Crystal; Symmetry; Theory; Result; measured
tetragonal Hf4CuIn; P4/mmm, No. 123; r2SCAN; "energy above the ground-state hull 3 meV per atom; cohesive energy per atom 5.48 eV per atom; density of states at the Fermi energy 0.63 per eV per atom; bare electronic specific heat coefficient γ 8.88 mJ/(mol K²); crystal density 12.15 g/cm3; SOC-corrected formation energy -0.191 eV per atom"; -
orthorhombic CrFeAlB2; Amm2, No. 38; r2SCAN; "energy above the ground-state hull 16 meV per atom; cohesive energy per atom 5.16 eV per atom; density of states at the Fermi energy 0.15 per eV per atom; bare electronic specific heat coefficient γ 1.80 mJ/(mol K²); crystal density 5.64 g/cm3"; -
Au2SnTe2; R-3m; r²SCAN+rVV10; "energy above the ground-state hull 125 meV per atom; cohesive energy per atom 3.25 eV per atom; density of states at the Fermi energy 0.03 per eV per atom; bare electronic specific heat coefficient γ 0.40 mJ/(mol K²); crystal density 9.50 g/cm3; SOC-corrected formation energy -0.017 eV per atom"; -
Pd2NiSn; P4/mmm; r2SCAN; "energy above the ground-state hull 66 meV per atom; cohesive energy per atom 4.36 eV per atom; density of states at the Fermi energy 0.30 per eV per atom; bare electronic specific heat coefficient γ 2.84 mJ/(mol K²); crystal density 10.84 g/cm3; SOC-corrected formation energy -0.326 eV per atom"; -
TaNbCrFe; P4mm; r2SCAN; "energy above the ground-state hull 95 meV per atom; cohesive energy per atom 5.59 eV per atom; density of states at the Fermi energy 0.67 per eV per atom; bare electronic specific heat coefficient γ 6.28 mJ/(mol K²); crystal density 10.88 g/cm3; SOC-corrected formation energy 0.042 eV per atom"; -
orthorhombic Y2Ni2Al; Cmmm, No. 65; r2SCAN; "energy above the ground-state hull 49 meV per atom; cohesive energy per atom 4.70 eV per atom; density of states at the Fermi energy 0.53 per eV per atom; bare electronic specific heat coefficient γ 6.30 mJ/(mol K²); crystal density 5.56 g/cm3"; -
orthorhombic Ti4C2P; Cmcm, No. 63; r2SCAN; "energy above the ground-state hull 29 meV per atom; cohesive energy per atom 6.42 eV per atom; density of states at the Fermi energy 0.36 per eV per atom; bare electronic specific heat coefficient γ 5.88 mJ/(mol K²); crystal density 4.72 g/cm3"; -
tetragonal Mn2Pd9Ga; P4/mmm, No. 123; r2SCAN; "energy above the ground-state hull 19 meV per atom; cohesive energy per atom 4.24 eV per atom; density of states at the Fermi energy 0.77 per eV per atom; bare electronic specific heat coefficient γ 22.0 mJ/(mol K²); crystal density 10.66 g/cm3"; -
orthorhombic Mg5Au2In4; Pbam, No. 55; r2SCAN; "energy above the ground-state hull 3 meV per atom; cohesive energy per atom 2.59 eV per atom; density of states at the Fermi energy 0.33 per eV per atom; bare electronic specific heat coefficient γ 8.5 mJ/(mol K²); crystal density 6.97 g/cm3; SOC-corrected formation energy -0.327 eV per atom"; -
Cu2FeSn3S8; R-3m; r2SCAN; "energy above the ground-state hull 6 meV per atom; cohesive energy per atom 3.76 eV per atom; density of states at the Fermi energy 0.04 per eV per atom; bare electronic specific heat coefficient γ 1.3 mJ/(mol K²); crystal density 4.72 g/cm3; SOC-corrected formation energy -0.481 eV per atom"; Cu2FeSn3S8 (rhodostannite, tetragonal, I41/a): density = 4.79 g/cm³ (calculated from lattice parameters, X-ray)
orthorhombic YRhPdAu; Pmmm, No. 47; r2SCAN; "energy above the ground-state hull 9 meV per atom; cohesive energy per atom 5.03 eV per atom; density of states at the Fermi energy 0.52 per eV per atom; bare electronic specific heat coefficient γ 4.88 mJ/(mol K²); crystal density 11.81 g/cm3; SOC-corrected formation energy -0.763 eV per atom"; -
orthorhombic CrGeOS; Amm2, No. 38; r²SCAN+rVV10; "energy above the ground-state hull 459 meV per atom; cohesive energy per atom 4.31 eV per atom; density of states at the Fermi energy 0.51 per eV per atom; bare electronic specific heat coefficient γ 4.84 mJ/(mol K²); crystal density 4.80 g/cm3"; -